{"compound": "orthorhombic TiGeO4", "space_group": "#65", "method": "r2SCAN", "remark": "without LO-TO splitting", "highest zone-center phonon frequency [cm⁻¹]": 826}